Formula	Symmetry	Theory	Result
tin thiohypodiphosphate	P2_1/c	DFT (r2SCAN)	gap slope with pressure -237 meV/GPa; calculated gap slope with log volume 4.32 eV; calculated least direct gap slope with log volume 3.84 eV; hydrostatic bulk modulus 18.2 GPa
Ba2Cu7As6O24	P-1	DFT (r2SCAN)	gap slope with pressure 14.3 meV/GPa; calculated gap slope with log volume -1.12 eV; calculated least direct gap slope with log volume -2.06 eV; log moment slope with log volume 0.08; hydrostatic bulk modulus 78.2 GPa
ZnMg2LaP3	P6_3/mmc	DFT (r2SCAN)	gap slope with pressure -37.3 meV/GPa; calculated gap slope with log volume 2.53 eV; hydrostatic bulk modulus 67.9 GPa
hexagonal elpasolite Cs2NaAlF6	R-3m	DFT (r2SCAN)	gap slope with pressure 179 meV/GPa; calculated gap slope with log volume -7.42 eV; calculated least direct gap slope with log volume -7.79 eV; hydrostatic bulk modulus 41.4 GPa
C3H10Br3HgN	P21/c	r2SCAN+rVV10	gap slope with pressure -55.2 meV/GPa; calculated gap slope with log volume 0.61 eV; calculated least direct gap slope with log volume 0.36 eV; hydrostatic bulk modulus 11.0 GPa
CuCs3Cl5	Ibam	r2SCAN+rVV10	gap slope with pressure -100 meV/GPa; calculated gap slope with log volume 1.51 eV; calculated least direct gap slope with log volume 1.38 eV; log moment slope with log volume 0.03; hydrostatic bulk modulus 15.1 GPa
Ba2NF	Fd-3m	DFT (r2SCAN)	gap slope with pressure -33.8 meV/GPa; calculated gap slope with log volume 1.81 eV; calculated least direct gap slope with log volume 1.81 eV; hydrostatic bulk modulus 53.6 GPa
ScNbCo2Bi2	Pmn21	DFT (r2SCAN)	gap slope with pressure 3.2 meV/GPa; calculated gap slope with log volume -0.40 eV; calculated least direct gap slope with log volume -0.56 eV; hydrostatic bulk modulus 125 GPa
ordered In0.75Al0.25Sb	P-43m	r2SCAN+rVV10	gap slope with pressure 138 meV/GPa; calculated gap slope with log volume -6.73 eV; calculated least direct gap slope with log volume -6.73 eV; hydrostatic bulk modulus 48.7 GPa
SrMgCrP2O8	P-1	r2SCAN+U	gap slope with pressure 6.4 meV/GPa; calculated gap slope with log volume -0.54 eV; calculated least direct gap slope with log volume -0.54 eV; log moment slope with log volume 0.08; hydrostatic bulk modulus 85.4 GPa
C9H7BrN2O4	P21	r2SCAN+rVV10	gap slope with pressure -157 meV/GPa; calculated gap slope with log volume 1.92 eV; calculated least direct gap slope with log volume 1.88 eV; hydrostatic bulk modulus 12.2 GPa
C9H4MnN2O4	P21/c	r2SCAN+rVV10	gap slope with pressure -66.2 meV/GPa; calculated gap slope with log volume 1.60 eV; calculated least direct gap slope with log volume 1.58 eV; log moment slope with log volume 0.02; hydrostatic bulk modulus 24.1 GPa
CuCrW2O8	C2/c	r2SCAN+U	gap slope with pressure 1.9 meV/GPa; calculated gap slope with log volume -0.32 eV; calculated least direct gap slope with log volume -0.29 eV; log moment slope with log volume 0.18; hydrostatic bulk modulus 168 GPa
C14H16CuN6S2	Cmc21	r2SCAN+rVV10	gap slope with pressure -150 meV/GPa; calculated gap slope with log volume 1.84 eV; calculated least direct gap slope with log volume 1.84 eV; hydrostatic bulk modulus 12.3 GPa
RuBa3NaO6	R-3c	DFT (r2SCAN)	gap slope with pressure -7.3 meV/GPa; calculated gap slope with log volume 0.68 eV; calculated least direct gap slope with log volume 0.76 eV; log moment slope with log volume 0.09; hydrostatic bulk modulus 93.3 GPa
KBaTaS4	P21/m	r2SCAN+rVV10	gap slope with pressure -58.7 meV/GPa; calculated gap slope with log volume 1.16 eV; calculated least direct gap slope with log volume 1.01 eV; hydrostatic bulk modulus 19.8 GPa